r2SCAN+rVV10 run on SbSeI [Pnma] finished: electric field gradient V_zz at I = -30.7 ×10²¹ V/m², η_Q(I) = 0.57, absolute value of the nuclear quadrupole coupling constant of iodine = 511 MHz, highest pure quadrupole resonance frequency of iodine = 145 MHz
r2SCAN+rVV10 run on SrP4 [P21/c] finished: electric field gradient V_zz at Sr = 8.18 ×10²¹ V/m², η_Q(Sr) = 0.64, absolute value of the nuclear quadrupole coupling constant of strontium = 60.3 MHz, highest pure quadrupole resonance frequency of strontium = 9.71 MHz
r2SCAN+rVV10 run on BaZnAs2 [I4/mmm] finished: electric field gradient V_zz at Ba = -3.98 ×10²¹ V/m², η_Q(Ba) = 0.00, absolute value of the nuclear quadrupole coupling constant of barium = 22.7 MHz, highest pure quadrupole resonance frequency of barium = 11.4 MHz, electric field gradient V_zz at Zn = -0.91 ×10²¹ V/m², η_Q(Zn) = 0.00
r²SCAN run on Hf4PN3 [P63/mmc] finished: electric field gradient V_zz at P = 1.23 ×10²¹ V/m², η_Q(P) = 0.00
r2SCAN+rVV10 run on CuTe2I [P21/c] finished: electric field gradient V_zz at Cu = -1.35 ×10²¹ V/m², η_Q(Cu) = 0.93, absolute value of the nuclear quadrupole coupling constant of copper = 7.16 MHz, highest pure quadrupole resonance frequency of copper = 4.06 MHz, electric field gradient V_zz at I = -16.4 ×10²¹ V/m², η_Q(I) = 0.86
r²SCAN run on Ba4PuN5 [I4] finished: electric field gradient V_zz at Ba = 16.4 ×10²¹ V/m², η_Q(Ba) = 0.96, absolute value of the nuclear quadrupole coupling constant of barium = 93.4 MHz, highest pure quadrupole resonance frequency of barium = 53.4 MHz
r2SCAN+rVV10 run on Sr2SiTe2Se2 [P21/m] finished: electric field gradient V_zz at Si = 0.57 ×10²¹ V/m², η_Q(Si) = 0.01, electric field gradient V_zz at Se = 24.3 ×10²¹ V/m², η_Q(Se) = 0.06
r2SCAN+U run on BaLa4Cr4TiO15 [Cmmm] finished: electric field gradient V_zz at Ba = -3.80 ×10²¹ V/m², η_Q(Ba) = 0.14, absolute value of the nuclear quadrupole coupling constant of barium = 21.7 MHz, highest pure quadrupole resonance frequency of barium = 10.9 MHz, electric field gradient V_zz at Ti = -1.50 ×10²¹ V/m², η_Q(Ti) = 0.66
r²SCAN run on La2MgIr3P4 [P-4m2] finished: electric field gradient V_zz at La = 2.85 ×10²¹ V/m², η_Q(La) = 0.01, absolute value of the nuclear quadrupole coupling constant of lanthanum = 14.2 MHz, highest pure quadrupole resonance frequency of lanthanum = 3.04 MHz, electric field gradient V_zz at Mg = 0.14 ×10²¹ V/m², η_Q(Mg) = 0.00
r²SCAN run on Sc3Mo2Ge4 [Pnma] finished: electric field gradient V_zz at Mo = -4.44 ×10²¹ V/m², η_Q(Mo) = 0.84, absolute value of the nuclear quadrupole coupling constant of molybdenum = 2.36 MHz, highest pure quadrupole resonance frequency of molybdenum = 0.641 MHz
r²SCAN run on AuTa2S4 [Imm2] finished: electric field gradient V_zz at Ta = -13.3 ×10²¹ V/m², η_Q(Ta) = 0.16, absolute value of the nuclear quadrupole coupling constant of tantalum = 1020 MHz, highest pure quadrupole resonance frequency of tantalum = 218 MHz
r2SCAN+rVV10 run on C2H14N2Nd2O16S4 [P21/c] finished: electric field gradient V_zz at N = 2.53 ×10²¹ V/m², η_Q(N) = 0.19, absolute value of the nuclear quadrupole coupling constant of nitrogen = 1.25 MHz, highest pure quadrupole resonance frequency of nitrogen = 0.997 MHz, electric field gradient V_zz at C = 3.66 ×10²¹ V/m², η_Q(C) = 0.36
r²SCAN run on Cs2AgF8 [C2/m] finished: electric field gradient V_zz at Cs = -9.50 ×10²¹ V/m², η_Q(Cs) = 0.60, absolute value of the nuclear quadrupole coupling constant of cesium = 0.788 MHz, highest pure quadrupole resonance frequency of cesium = 0.162 MHz, electric field gradient V_zz at Ag = 1.98 ×10²¹ V/m², η_Q(Ag) = 0.25
r2SCAN+rVV10 run on CaMgSb2 [Pnma] finished: electric field gradient V_zz at Ca = -0.34 ×10²¹ V/m², η_Q(Ca) = 0.97, absolute value of the nuclear quadrupole coupling constant of calcium = 0.338 MHz, highest pure quadrupole resonance frequency of calcium = 0.065 MHz
r²SCAN run on Ca2CoSn2 [C2/m] finished: electric field gradient V_zz at Co = 3.29 ×10²¹ V/m², η_Q(Co) = 0.23, absolute value of the nuclear quadrupole coupling constant of cobalt = 33.4 MHz, highest pure quadrupole resonance frequency of cobalt = 7.11 MHz
r2SCAN+U run on Mg30ZnVO32 [P4/mmm] finished: electric field gradient V_zz at Zn = 0.21 ×10²¹ V/m², η_Q(Zn) = 0.00, absolute value of the nuclear quadrupole coupling constant of zinc = 0.629 MHz, highest pure quadrupole resonance frequency of zinc = 0.189 MHz, electric field gradient V_zz at V = 0.063 ×10²¹ V/m², η_Q(V) = 0.00
r²SCAN run on DyRu2P2 [I4/mmm] finished: electric field gradient V_zz at Ru = 0.33 ×10²¹ V/m², η_Q(Ru) = 0.00, absolute value of the nuclear quadrupole coupling constant of ruthenium = 3.68 MHz, highest pure quadrupole resonance frequency of ruthenium = 1.10 MHz, electric field gradient V_zz at P = 3.94 ×10²¹ V/m², η_Q(P) = 0.00
r2SCAN+rVV10 run on C18H10F2N2O4 [P21/c] finished: electric field gradient V_zz at N = -8.04 ×10²¹ V/m², η_Q(N) = 0.29, absolute value of the nuclear quadrupole coupling constant of nitrogen = 3.97 MHz, highest pure quadrupole resonance frequency of nitrogen = 3.26 MHz, electric field gradient V_zz at F = 28.5 ×10²¹ V/m², η_Q(F) = 0.14
r²SCAN run on NaPbF3 [R3c] finished: electric field gradient V_zz at F = 4.41 ×10²¹ V/m², η_Q(F) = 0.43
r²SCAN run on DyPt3B [P4mm] finished: electric field gradient V_zz at B = -0.84 ×10²¹ V/m², η_Q(B) = 0.00, absolute value of the nuclear quadrupole coupling constant of boron = 0.820 MHz, highest pure quadrupole resonance frequency of boron = 0.410 MHz
r²SCAN run on PaAgSbN [P4/nmm] finished: electric field gradient V_zz at N = 0.25 ×10²¹ V/m², η_Q(N) = 0.00, absolute value of the nuclear quadrupole coupling constant of nitrogen = 0.121 MHz, highest pure quadrupole resonance frequency of nitrogen = 0.091 MHz
r²SCAN run on RbAuF4 [I4/mcm] finished: electric field gradient V_zz at Rb = -0.78 ×10²¹ V/m², η_Q(Rb) = 0.00, absolute value of the nuclear quadrupole coupling constant of rubidium = 2.53 MHz, highest pure quadrupole resonance frequency of rubidium = 1.26 MHz, electric field gradient V_zz at F = 22.4 ×10²¹ V/m², η_Q(F) = 0.04
r²SCAN run on MnRhIr2 [I4/mmm] finished: electric field gradient V_zz at Mn = -0.66 ×10²¹ V/m², η_Q(Mn) = 0.00, absolute value of the nuclear quadrupole coupling constant of manganese = 5.23 MHz, highest pure quadrupole resonance frequency of manganese = 1.57 MHz, electric field gradient V_zz at Rh = -1.50 ×10²¹ V/m², η_Q(Rh) = 0.00
r2SCAN+rVV10 run on Rb2MnCrS4 [Fddd] finished: electric field gradient V_zz at Rb = 1.77 ×10²¹ V/m², η_Q(Rb) = 0.43, absolute value of the nuclear quadrupole coupling constant of rubidium = 5.72 MHz, highest pure quadrupole resonance frequency of rubidium = 2.95 MHz, electric field gradient V_zz at Mn = -3.34 ×10²¹ V/m², η_Q(Mn) = 0.04
r²SCAN run on La6TiGe2S14 [P3] finished: electric field gradient V_zz at Ti = 5.46 ×10²¹ V/m², η_Q(Ti) = 0.00, absolute value of the nuclear quadrupole coupling constant of titanium = 32.6 MHz, highest pure quadrupole resonance frequency of titanium = 6.98 MHz
r²SCAN run on Ca8Ga2Si [C2/m] finished: electric field gradient V_zz at Ga = -4.78 ×10²¹ V/m², η_Q(Ga) = 0.81, absolute value of the nuclear quadrupole coupling constant of gallium = 19.8 MHz, highest pure quadrupole resonance frequency of gallium = 10.9 MHz
r²SCAN run on NiMn2Se4 [Fd-3m] finished: electric field gradient V_zz at Ni = 0.00 ×10²¹ V/m², electric field gradient V_zz at Mn = 0.21 ×10²¹ V/m², η_Q(Mn) = 0.00, absolute value of the nuclear quadrupole coupling constant of manganese = 1.70 MHz, highest pure quadrupole resonance frequency of manganese = 0.509 MHz, electric field gradient V_zz at Se = 2.16 ×10²¹ V/m²
r²SCAN run on Ca2N2F [C2/c] finished: electric field gradient V_zz at Ca = 2.42 ×10²¹ V/m², η_Q(Ca) = 0.92, absolute value of the nuclear quadrupole coupling constant of calcium = 2.39 MHz, highest pure quadrupole resonance frequency of calcium = 0.466 MHz, electric field gradient V_zz at N = -5.52 ×10²¹ V/m², η_Q(N) = 0.23
r²SCAN run on SrCaNi10 [Pmmm] finished: electric field gradient V_zz at Sr = 4.87 ×10²¹ V/m², η_Q(Sr) = 0.06, absolute value of the nuclear quadrupole coupling constant of strontium = 35.9 MHz, highest pure quadrupole resonance frequency of strontium = 5.99 MHz, electric field gradient V_zz at Ca = 2.45 ×10²¹ V/m², η_Q(Ca) = 0.01
r²SCAN run on Pd2SnTe [P-6m2] finished: electric field gradient V_zz at Pd = -5.14 ×10²¹ V/m², η_Q(Pd) = 0.00, absolute value of the nuclear quadrupole coupling constant of palladium = 82.0 MHz, highest pure quadrupole resonance frequency of palladium = 24.6 MHz, electric field gradient V_zz at Sn = 12.1 ×10²¹ V/m², η_Q(Sn) = 0.00
r²SCAN run on Ba2ZnGa3Al4 [P-4m2] finished: electric field gradient V_zz at Ba = 3.79 ×10²¹ V/m², η_Q(Ba) = 0.66, absolute value of the nuclear quadrupole coupling constant of barium = 21.6 MHz, highest pure quadrupole resonance frequency of barium = 11.6 MHz, electric field gradient V_zz at Zn = -5.30 ×10²¹ V/m², η_Q(Zn) = 0.00
r²SCAN run on La2Rh3IrSi4 [P-4m2] finished: electric field gradient V_zz at La = 4.01 ×10²¹ V/m², η_Q(La) = 0.31, absolute value of the nuclear quadrupole coupling constant of lanthanum = 20.0 MHz, highest pure quadrupole resonance frequency of lanthanum = 4.23 MHz